First-principles data

r²SCAN run on CsTlBa2V2O8 (P3), (2-1-11) surface finished: specific surface energy = 0.48 J/m2
r²SCAN+rVV10 run on tetragonal SrCa₂BiN (#123), temperature: 300 K finished: κ_lat = 4.3 W/(m K), phonon thermal conductivity of the isotopically pure crystal = 4.4 W/(m K), lattice thermal conductivity of a polycrystal with 100 nm grains = 3.4 W/(m K), lattice thermal diffusivity (D_lat) = 2.8 mm²/s, volumetric specific heat at constant volume = 1.55 MJ/(m³ K), anharmonic linewidth/frequency (heat-capacity-weighted, %) = 2.2
r²SCAN run on Sr4Ca3Mg (P4/mmm), (101) surface, ending in Sr over Ca and Sr finished: vacuum work function = 2.71 eV
PET-OMat-S (machine-learned potential) run on rhombohedral In₄AlN₅ (#160), uniaxial strain ε = -1.5% along [11̄00] finished: energy difference ΔE with respect to the unstrained lattice = 1.628 meV/atom, uniaxial stress σ (positive in tension) = -2.357 GPa
r²SCAN run on orthorhombic HfGe (#62) finished: R(450 nm) = 45 %, R(550 nm) = 49 %, R(633 nm) = 51 %, R(650 nm) = 52 %
r²SCAN run on AuTaO3 (C2/m) finished: bulk modulus = 78 GPa
BEEF-vdW run on RbAlPH (P63mc), Sn substituting for P, 1 in 18 (remark: doubtful: it includes the strain energy of another functional's geometry) finished: substitution energy E_sub = 2.59 eV
r²SCAN run on orthorhombic Ca₄Cu₃Ga (#25) finished: real part of the relative permittivity at 633 nm = -9.0, absorptive part ε_2 of the complex permittivity for 633 nm light = 8.6
r²SCAN run on orthorhombic BeSiN₂, P = 5 GPa finished: unit cell dimension a = 4.939 Å, cell length b = 5.701 Å, lattice parameter c = 4.641 Å, ρ = 3.310 g/cc, average nearest-neighbor distance = 1.732 Å, shortest Be–X distance (X in the first shell) = 1.746 Å; vs lab value: BeSiN2 (Pna21): a = 2.869, c = 4.668 Å (mean value; basic cell, superstructure ignored, on the paper's own axes); BeSiN2 (Pna21) at ambient pressure: density = 3.24 g/cm³ (298 K, X-ray)
r²SCAN+U run on orthorhombic BaFe₂O₄ (#36) finished: mean linear CTE at 300 K = 9.4 10⁻⁶/K, average linear CTE (300–1000 K) = 10.5 10⁻⁶/K, coefficient of thermal expansion at 300 K in the full quasiharmonic approximation = 9.8 10⁻⁶/K, Gruneisen constant at 300 K = 0.94, (∂P/∂T)_V at 300 K = 2.0 MPa/K, zero-point volume expansion = 0.61 % of volume
r²SCAN run on orthorhombic Er₃Fe₂Si₃ (#63) finished: ΔH_f = -0.66 eV per atom
GGA-PBEsol run on Cs2AgRhF6 (Fm-3m) finished: m_e* = 0.89 m₀
r²SCAN run on Y3MnInS7 (P63) finished: rms vibrational amplitude of yttrium along a single axis at T = 0 K = 0.043 Å, rms vibrational amplitude of manganese along a single axis at T = 0 K = 0.050 Å, rms vibrational amplitude of indium along a single axis at T = 0 K = 0.040 Å, rms vibrational amplitude of sulfur along a single axis at T = 0 K = 0.052 Å
r²SCAN with HSE06 band edges run on rhombohedral Sr₂CuO₂Br (#166), N substituting for O finished: ε(+1/0) − E_v = 1.05 eV, E_c − ε(+1/0) = 3.13 eV, ε(0/-1) − E_v = 2.38 eV, E_c − ε(0/-1) = 1.80 eV
r²SCAN run on hexagonal Mn₃ZnC₂ (#194) finished: mean Bader effective charge Q_B of Mn = 0.98 e, mean Bader effective charge Q_B of Zn = -0.22 e, mean Bader effective charge Q_B of C = -1.35 e
r²SCAN+rVV10 run on orthorhombic Ba₃InP₃ (#64) finished: cell volume per atom = 32.1 Å³/atom
r²SCAN+rVV10 run on monoclinic C₁₃H₁₃NOS (#7) finished: m*_h,∥c = 4.0 m₀, m_h* along b = 8.9 m₀
r²SCAN run on monoclinic Hf₂Cr₂C₃ (#12), (0 0 1) surface, outermost layer Cr, subsurface C finished: specific surface energy = 1.90 J/m2
r²SCAN run on hexagonal Ti₆AgSn (#187) finished: shortest Ti–Ti bond length = 2.89 Å, shortest Ti–Sn bond length = 2.92 Å, shortest Ti–Ag bond length = 2.93 Å
r²SCAN run on hexagonal Hf₄C₂BiSe (#187) finished: ε_2^inter(3 eV) = 9.2, ε_2^inter(5 eV) = 12
r²SCAN run on cubic Cu₃CdTi₄O₁₂ (#204), temperature: 300 K finished: median heat-carrier speed = 2.8 km s⁻¹
HISS run on InP, slab cut parallel to the (100) plane, thickness of about 14 Å, with substitution of the outermost P by N finished: VBM depth below vacuum = 5.40 eV
r²SCAN+rVV10 run on CeTeCl (Pnma) finished: formation energy relative to the convex hull = 0.0 meV/atom, cohesion energy = 4.95 eV per atom, ρ = 6.09 g/cc, SOC-corrected formation energy = -2.219 eV per atom
r²SCAN with spin–orbit coupling run on HP2-SiS₂ finished: valence-band spin splitting Δ_v = 0.00 meV, spin-splitting coefficient α_VB = 0.00 eV Å, conduction-band spin splitting Δ_c = 0.00 meV, conduction-band spin-splitting coefficient α = 0.00 eV Å
r²SCAN run on orthorhombic HfGaSn (#63) finished: calculated E_gap with SO coupling = 0.00 eV
r²SCAN run on hexagonal Zr₃InC₂ (#194) finished: DOS at the Fermi level = 0.25 per eV per atom
r²SCAN+U+rVV10 run on monoclinic FrKMnCl₄ (#11) finished: energy separation to the next valence band of the same spin = 0.11 eV
r²SCAN+U+rVV10 run on monoclinic Ra₂VBr₆ (#14) finished: m_h* along b = 26 m₀, m_h* along a = 29 m₀
r²SCAN+rVV10 run on triclinic LiNb₂Po₄OCl₁₀ (#1) finished: n(Nb 4d) per atom summed over filled states = 3.0, niobium 4d band centre (filled states only, Fermi level at zero) = -5.10 eV, n(Po 6p) per atom summed over filled states = 3.6, polonium 6p band centre (filled states only, Fermi level at zero) = -2.76 eV, n(O 2p) per atom summed over filled states = 4.7, oxygen 2p band centre (filled states only, Fermi level at zero) = -5.64 eV
r²SCAN run on tetragonal BaB₂C₂ (#140) finished: modulus of the boron nuclear quadrupole coupling e²Qq/h = 2.65 MHz, highest pure quadrupole resonance frequency of boron = 1.33 MHz, V_zz(C) = 2.84 ×10²¹ V/m², EFG asymmetry parameter η at the C site = 0.00
HSE run on cubic RbNa₂Si₁₇ (#227) finished: calculated band gap = 0.00 eV
r²SCAN shifted to the HSE06 gap run on monoclinic Ca₂YNbO₆ (#7) finished: E_onset (direct absorption, α = 1/μm) = 5.50 eV, calculated onset–gap separation (E_onset − E_gap) = 0.10 eV, E_onset (direct absorption, α = 10/μm) = 5.63 eV, α_direct at λ = 589 nm = 0.00 per μm, η_max of an ideal 0.5 μm thick solar cell (direct transitions only) = 0.0 %